Simulation summary

Within rev-vdW-DF2, YSbS (P4/nmm) is found to have a volume of the unit cell of 144.3 Å³ and a number of atoms in the cell of 6.